Simulation summary

Calculations on BaSrNiVO₆ in F-43m, #216 with DFT-r2SCAN yield a density of states within about 0.2 eV of the Fermi level of 0.150 states/eV per atom, a spin polarisation near the Fermi level of 88.65 % and a largest spin moment on one atom of 1.124 μB.

With r2SCAN+U, we obtain for CsMoO(P2O7) in P21/c a largest spin moment within a sphere of 0.43 μB and a best other order less best altermagnet of -1.7 meV per magnetic atom.

Calculations on Cu(001) on Ta-ended TaB2(0001) (aluminium diboride structure) with r2SCAN+rVV10 yield a work of separation of 4.67 J/m², a work of adhesion (at most twice the metal's surface energy) of 4.04 J/m², a contact angle of 0 degrees and a spacing of 2.11 Å.

With r2SCAN+U, we obtain for the neutral V_Co defect in strontium cobalt tungstate in P-1, #2 (Co-rich conditions) a change of net moment of 5 μB.

Calculations on BaNi₅As₂ in Immm, #71 with DFT-r2SCAN yield a states at the Fermi level of 0.72 per eV per atom.

Calculations on Ga₂GeTe₄ in I-4, #82 with r2SCAN+rVV10 shifted to the HSE06 gap yield a refractive index at long wavelengths of 3.35, an electronic permittivity of 11.2, a refractive index at 589 nm of 3.21, a birefringence at long wavelengths of 0.304, a birefringence at 589 nm of 0.275 and an onset of direct absorption at 1 per μm of 1.62 eV.

Calculations on a (101) slab of TbIrSi in Pnma, #62 (Tb₂Si-terminated, with Ir beneath) with DFT-r2SCAN yield a surface energy of 1.27 J/m2.

With DFT-HSE06, we obtain for Y₃ScO₆ in R-3, #148 a computed band gap of 6.23 eV.

With DFT-r2SCAN, we obtain for Cs₂K₃NaH₄F₂ in C2, #5 (remark: doubtful: the cell and its end members may not have kept one structure) an energy of mixing from CsNa2H2F and CsK2H2F in the Immm structure of 11.67 meV/atom.

Calculations on the V_Ba defect in Ba₄In₂Te₂Se₅ in P4/mbm, #127 (4g position, fractional coordinates 0.15, 0.66, 0, growth environment where the defect forms most readily) with r2SCAN+rVV10 with HSE06 band edges (remark: further charges may be stable) yield a formation energy with Fermi level at valence band top (charge 0) of 1.87 eV, a formation energy with Fermi level at valence band top (charge -1) of 2.34 eV and a formation energy with Fermi level at valence band top (charge -2) of 3.29 eV.

With DFT-r2SCAN, we obtain for Y4SbS2 in Cmcm an electrons per atom (filled shells, Y 4d) of 2.2, a band centre from the Fermi level (filled shells, Y 4d) of -2.68 eV, an electrons per atom (filled shells, Sb 5s) of 1.5, a band centre from the Fermi level (filled shells, Sb 5s) of -9.93 eV, an electrons per atom (filled shells, Sb 5p) of 3.8 and a band centre from the Fermi level (filled shells, Sb 5p) of -3.13 eV.

Calculations on InGa₂AlSb₄ in Amm2, #38 (-2% equibiaxial strain in (100)) with DFT-PBEsol yield a volume of 29.4 Å³/atom.

Calculations on LiNaO in P4/nmm, #129 with DFT-HSE06 yield a computed smallest direct gap of 3.584 eV.

Calculations on Cu migration by the interstitial mechanism in SiC (3C, charge +1) with CCSD(T) embedded in RPA+ (remark: The region's orbitals weren't clearly set apart from the rest in both structures, so the two regions may not be alike; this method missed its lab check) yield a migration barrier (in all three dimensions) of 1.90 eV.

With DFT-r2SCAN, we obtain for BiMg₂RhO₆ in R3, #146 a mean Bader basin volume (Bi) of 14.1 Å³, a mean Bader basin volume (Mg) of 4.6 Å³, a mean Bader basin volume (Rh) of 11.8 Å³ and a mean Bader basin volume (O) of 12.9 Å³.

Calculations on Ca₂Zn₂O₂SeTe in P3m1, #156 with DFT-r2SCAN (remark: doubtful) yield a lattice thermal conductivity along the c axis at 300 K of 2.575 W/(m K).